Computed values

crystal	space group	system	theory	κ$_{lat}$ [W/(m·K)]	phonon thermal conductivity of the isotopically pure crystal [W/(m·K)]	lattice thermal conductivity at a crystallite size of 100 nm [W/(m·K)]	phononic thermal diffusivity [mm²/s]	isochoric heat capacity Cv [MJ/(m³ K)]	mode-heat-capacity-weighted average anharmonic linewidth as a percentage of frequency
HoPS4	I41/acd	at 300 K	r²SCAN	1.4	1.4	0.94	0.88	1.57	3.5
LiFeSi2O6	P21/c	at 600 K	r2SCAN+U	2.8	2.8	2.6	0.82	3.48	5.5